DFT results

| Formula | Symmetry | Functional | Remark | Result |
|---|---|---|---|---|
| Sr2ZrRuO6 | P4/mmm | SevenNet-0 (machine-learned potential) | not the ground state | conventional cell volume 137.8 Å³; number of formula units Z 1 |
| LiCeS2 | R-3m | r²SCAN | - | volume of the unit cell (hexagonal axes, 12 atoms) 271.1 Å³ |
| Rb2OsCl5F | I4mm, tetragonal | r²SCAN+rVV10 | - | unit cell volume (18 atoms) 462.2 Å³; volume per atom 25.68 Å³ |
| C40 CrSi2 | P6222 | SCAN | - | cell volume V 103.9 Å³; number of atoms in the cell 9; volume per atom 11.55 Å³ |
| Cd2Mg2SeTe3 | R3m, rhombohedral | PBEsol0+SOC | - | cell volume V (hexagonal axes) 760.2 Å³; number of atoms in the cell 24 |
| Ca-In-Bi compound CaInBi2 | C2/m, monoclinic | PET-MAD-S 1.6 (machine-learned potential) | - | unit cell volume (8 atoms) 235.4 Å³ |
| vanadium boride VB | Fm-3m, cubic | LDA | - | cell volume V 74.83 Å³; number of atoms in the cell 8 |
| Cr-Fe-Co-Cu compound CrFeCoCu | F-43m, cubic | GGA-PBEsol | doubtful | volume of the conventional unit cell (Z = 4) 183.2 Å³ |
| HfNbTaTiC4 | P-1, triclinic | MACE-MPA-0 (machine-learned potential) | - | unit cell volume 181.0 Å³; number of formula units Z 2 |
| Co-Al compound CoAl | R-3m, rhombohedral | GGA-PBE | - | cell volume V (hexagonal axes, Z = 3) 69.51 Å³ |
| MnPtNi6 | Pmm2 | MACE-MPA-0 (machine-learned potential) | - | conventional cell volume (Z = 1) 94.77 Å³ |
| SnGeP2 | R3m, rhombohedral | optB86b-vdW | - | unit-cell volume (hexagonal axes) 326.0 Å³; number of formula units Z 3 |
| cesium yttrium tin oxide CsYSn2O6 | P4/mmm, tetragonal | PET-OMat-S (machine-learned potential) | - | cell volume (Z = 1) 140.5 Å³; volume per atom 14.05 Å³ |
| SO3 | Pnma, orthorhombic | MACE-MPA-0 (machine-learned potential) | doubtful: it relaxed to a cell whose proportions differ from the given one's by over 8% | cell volume (16 atoms) 195.5 Å³ |
| Rh-Co-Al compound Rh2CoAl | P3m1, trigonal | GGA-PBEsol | - | unit cell volume 50.94 Å³; number of atoms in the cell 4 |
| Nb4N4S3O | P1, triclinic | HSE06 | - | cell volume (Z = 1) 162.4 Å³ |
| lithium barium thorium sulfide Li2Ba2ThS5 | C2/m, monoclinic | SevenNet-l3i5 (machine-learned potential) | - | unit-cell volume (20 atoms) 512.7 Å³ |
| barium titanium oxide BaTi2O5 | Pnma, orthorhombic | HSE06 | - | unit cell volume 441.3 Å³; number of formula units Z 4 |
| Zr-Pd-Zn compound ZrPd2Zn | P63/mmc, hexagonal | GAM | - | unit cell volume (8 atoms) 143.2 Å³ |
| BaIrGe3 | I4mm | r²SCAN | - | unit-cell volume 213.2 Å³; number of formula units Z 2 |
| Ca2SCl2 | P-3m1, trigonal | PET-OMat-S+D3(BJ) (machine-learned potential) | - | volume of the unit cell 126.5 Å³; number of atoms in the cell 5 |
| Al-Co-Ni-Cu compound AlCoNiCu | Pmmm, orthorhombic | LDA | doubtful: it relaxed to a cell whose proportions differ from the given one's by over 8% | unit cell volume 42.98 Å³; number of atoms in the cell 4; volume per atom 10.75 Å³ |
| HfZr2SSe5 | Cm | HSE06+D3 | - | volume of the conventional unit cell (18 atoms) 456.7 Å³ |
| Sc3AsS2Se4 | Cm, monoclinic | rVV10 | - | volume of the unit cell (Z = 2) 467.5 Å³; volume per atom 23.38 Å³ |
| ZnGeN2 | R-3m, rhombohedral | GGA-PBE | - | unit-cell volume (hexagonal axes, 12 atoms) 119.9 Å³ |
| Ga4AlN5 | I-4m2 | GGA-PBEsol | - | unit cell volume 223.6 Å³; number of formula units Z 2; volume per atom 11.18 Å³ |
| Ta-Mn-Fe compound TaMnFe4 | P-6m2, hexagonal | MACE-MPA-0 (machine-learned potential) | - | unit cell volume 150.3 Å³; number of formula units Z 2; volume per atom 12.52 Å³ |
| tin oxide SnO2 | C2/m, monoclinic | TPSSh | - | unit cell volume 257.5 Å³; number of formula units Z 6; volume per atom 14.30 Å³ |
| cesium cobalt sulfide CsCo4S4 | Cmmm, orthorhombic | r²SCAN | - | volume of the unit cell (Z = 2) 416.3 Å³; volume per atom 23.13 Å³ |
| PbCdSeTe | R3m, rhombohedral | GGA-PBEsol | - | unit cell volume (hexagonal axes, 12 atoms) 331.0 Å³ |
| Ti-Cu-Ag compound Ti4CuAg | P4/mmm, tetragonal | GGA-PBEsol | - | conventional cell volume 94.27 Å³; number of formula units Z 1 |
| Ba3Sn2O5(OH)4 | C2/m, monoclinic | r²SCAN+rVV10 | - | cell volume (36 atoms) 422.3 Å³ |